DFT (PBEsol) predicts that NiCo$_3$W$_3$NbGe$_4$ in Pm has a volume of the unit cell (Z = 1) of 159.1 Å³.